First-principles data

Calculations on Th3Pd2Ge4 [C2/m] with derived from the RPA on the volume (on r²SCAN's orbitals) yield a volumetric thorium density ρ_Th (RPA) of 5.97 g/cm^3.